Computed values

* tetragonal CuCo2NbTa2 [I4/mmm]: r2SCAN unit cell volume 340.2 Å³, number of atoms in the cell 24
* trigonal TiWS3Te [P3m1]: PBE+D3(BJ) unit cell volume (6 atoms) 115.2 Å³
* cubic SnAgLi2 [F-43m]: PBEsol unit cell volume (16 atoms) 272.2 Å³
* hexagonal IrLu3Ca6 [P6_3/mmc]: r2SCAN unit cell volume (20 atoms) 716.8 Å³, volume per atom 35.84 Å³